compound	space group	theory	result
Tb4Ru6CoGe6	Im-3m, No. 229	PBE	unit cell volume (Z = 2) 585.5 Å³; volume per atom 17.22 Å³
PtGe	P63/mmc	revTPSS	volume of the unit cell (4 atoms) 67.52 Å³
IrCo4Ag	P3m1	optB86b-vdW	unit-cell volume 75.19 Å³; number of formula units Z 1
CdFe2O(PO4)2	Pnma, No. 62	r²SCAN+U	volume of the conventional unit cell 659.7 Å³; number of formula units Z 4
NiPdSe2	Pnnm, No. 58	PBEsol	cell volume 132.0 Å³; number of atoms in the cell 8
Au2Ga2S3Se	C2, No. 5	HSE06	unit cell volume 354.0 Å³; number of formula units Z 2
ZrTiTe4	P2/m, No. 10	LDA	unit-cell volume 161.9 Å³; number of formula units Z 1
KLiZrN2	P-4m2, No. 115	PET-OMat-S (machine-learned potential)	unit-cell volume (Z = 1) 89.40 Å³
KUF6	R-3	PBEsol	cell volume V (hexagonal axes, Z = 3) 393.6 Å³
Al2PAs	P3m1, No. 156	PBEsol	cell volume 86.49 Å³; number of formula units Z 1
In2Ga3N2As3	Imm2	r²SCAN+D3(BJ)	conventional cell volume (Z = 2) 385.5 Å³
vanadium diiodide (VI2)	P2/m, No. 10	r²SCAN+rVV10	volume of the conventional unit cell (12 atoms) 379.1 Å³; volume per atom 31.59 Å³
RbPrSeS	R3m, No. 160	r²SCAN+rVV10	conventional cell volume (hexagonal axes, Z = 3) 373.3 Å³
Zr4NbN5	I4/mmm, No. 139	r²SCAN	volume of the unit cell 236.0 Å³; number of formula units Z 2
La8SnPb5	I-4	WC	unit cell volume 936.7 Å³; number of formula units Z 2
In2Ga2As3Sb	Amm2	PBEsol+D3(BJ)	volume of the conventional unit cell (16 atoms) 416.9 Å³; volume per atom 26.06 Å³
Sm2CrGa8	P4/mmm, No. 123	PBE	conventional cell volume 215.6 Å³; number of atoms in the cell 11
Ru7Rh2	P-31m, No. 162	r²SCAN+SOC	cell volume V 122.3 Å³; number of formula units Z 1
ScMgNi2	Fm-3m	r²SCAN	volume of the conventional unit cell 234.4 Å³; number of atoms in the cell 16; volume per atom 14.65 Å³
rock-salt indium antimonide	Fm-3m, No. 225	PBE	unit cell volume (8 atoms) 232.4 Å³
GeTiO4	P63mc, No. 186	SevenNet-0 (machine-learned potential)	cell volume (12 atoms) 277.2 Å³
YSc2AlN4	Pmmm, No. 47	HSE06	volume of the unit cell 91.31 Å³; number of atoms in the cell 8; volume per atom 11.41 Å³
Tl3Si26	P3m1, No. 156	r²SCAN+rVV10	conventional cell volume (29 atoms) 616.0 Å³
Ga3P2As	Imm2, No. 44	GFN1-xTB (tight binding)	unit cell volume (12 atoms) 275.0 Å³